Simulation summary

La6SiP2Te3 in C2/m by r²SCAN+rVV10 => elastic modulus c46 -10.1 GPa
Ca2LaNbO6 in No. 146 by r2SCAN => elastic modulus c15 -13.0 GPa
LaAuOS in No. 67 by r2SCAN => elastic modulus c44 18.1 GPa, elastic modulus c55 44.2 GPa, elastic modulus c66 39.4 GPa
Bi2GeO5 in Cmc21 by r2SCAN => elastic modulus c11 136 GPa, elastic modulus c12 63.9 GPa, elastic modulus c13 34.1 GPa, elastic modulus c22 127 GPa, elastic modulus c23 18.2 GPa, elastic modulus c33 119 GPa